Calculations on yttrium tantalum niobium oxide (Y₂TaNbO₈) (I4̄, No. 82) (superlattice with 1/1 periodicity) with PBEsol yield a median optical transition energy of 8.162 eV. With r2SCAN with HSE06 band edges, we obtain for a Sc interstitial (Scᵢ) in Sc₂TeO₆ (P4₂/mnm, No. 136) an E(3+/+) - E_VBM of 2.45 eV, an E_CBM - E(3+/+) of 1.90 eV, an E(+/-) - E_VBM of 2.77 eV and an E_CBM - E(+/-) of 1.57 eV.